We ran r²SCAN on hexagonal Ga2S3 in P61 and found that its mean Ga on-site force constant is 183 N/m and its mean S on-site force constant is 154 N/m.

We ran r²SCAN on Cs5O6Pu in C2/m, no. 12 and found that its single-crystal elastic constant C11 is 63.7 GPa, its single-crystal elastic constant C12 is 28.4 GPa, its single-crystal elastic constant C13 is 20.1 GPa, its single-crystal elastic constant C22 is 54.8 GPa, its single-crystal elastic constant C23 is 9.7 GPa and its single-crystal elastic constant C33 is 71.1 GPa.

When C9H6Br2Cl2N4O2 in P-1, no. 2 is calculated with r²SCAN+rVV10 shifted to the HSE06 gap, the refractive index extrapolated to infinite wavelength is 1.93, the high-frequency dielectric constant is 3.71, the real refractive index (589 nm) is 1.97, the Δn (long-wavelength limit) is 0.551, the birefringence Δn at 589 nm is 0.990 and the direct optical absorption onset E_onset at 1 μm⁻¹ is 1.80 eV.

When Sr on Ag's site in K5AgO2S in P4/mmm is calculated with r²SCAN+rVV10 with HSE06 band edges, the zero-phonon line for hole capture in charge state 0 is 1.91 eV, the Franck–Condon relaxation energy on hole trapping by the 0 charge state is 0.47 eV, the average vibrational quantum for hole capture by a center of charge 0 is 36 meV, the HR factor S, lower limit (h⁺ capture, charge state 0) is 13.0, the crossing-point barrier for nonradiative multiphonon hole capture by the center in charge state 0 is 1.12 eV and the free-to-bound emission peak (radiative hole capture, initial q = 0) is 1.44 eV.

We ran HSE on the (02-21) surface of Sr3CaRhO6 in R-3c (ending in O over SrCaO (out of SrCaO2) and O, from the bulk band edges) and found that its VBM depth below vacuum is 4.19 eV.

We ran rev-vdW-DF2 on As6AuGa2Sb3 in P3m1, no. 156 and found that its N(E) within ~0.4 eV of EF is 0.358 states/eV per atom.

When NbSe2 in P63mc, no. 186 (+1% strain applied along the [11-20] axis) is calculated with BEEF-vdW, the calculated electronic band gap is 0.00 eV. When unstrained NbSe2 (trigonal prismatic polymorph) is measured, the band gap is 0 eV (a metal, no gap).

We ran r²SCAN+rVV10 on AsCsEuS3 in P21/c, no. 14 (at T = 300 K) and found that its phonon thermal conductivity (κph) is 0.39 W m-1 K-1, its isotopically pure κph is 0.39 W m-1 K-1, its polycrystalline lattice thermal conductivity (100 nm grain size) is 0.36 W m-1 K-1, its lattice thermal diffusivity αL is 0.28 mm²/s, its volumetric heat capacity at constant volume is 1.40 MJ/(m³ K) and its anharmonic phonon linewidth as a percentage of phonon frequency (weighted by heat capacity) is 5.3.

When Ba3SrBi2O9 in P-3m1 is calculated with r²SCAN, the B/G is 1.99, the vl is 4.84 km/s, the shear wave velocity is 2.65 km/s, the average speed of sound is 2.96 km/s, the θD is 345 K and the κph,min is 0.87 W m-1 K-1.

When AgBaPuS3 in Cmcm, no. 63 is calculated with r²SCAN+rVV10, the DOS effective mass md* of the conduction band is 5.0 m_0, the conduction band effective density of states Nc at 300 K is 2.8e+20 cm⁻³, the CB1–CB2 separation within the CBM spin channel is 0.03 eV, the energy separation to the opposite-spin conduction band minimum is 0.66 eV, the mh* is 1.3 m_0 and the hole DOS mass mdh is 0.91 m_0.

When the Sb4Ta5 (100) surface in I4/m, no. 87 (terminated by Sb over Ta) is calculated with r²SCAN, the out-of-plane displacement of outer antimony atoms (positive away from the slab centre) is 0.42 Å.

When AlB3Ga3N7 in R3m, no. 160 (at 8 GPa) is calculated with GGA-PBEsol, the lowest zone-center optical phonon frequency (negative if imaginary) is 81.01 cm-1, the average lattice thermal conductivity at 300 K is 19.50 W m-1 K-1, the lattice thermal conductivity perpendicular to the c axis at 300 K is 18.21 W m-1 K-1, the c-axis component of the lattice thermal conductivity tensor at 300 K is 22.06 W m-1 K-1 and the κl,avg (300 K, no isotope scattering) is 19.83 W m-1 K-1.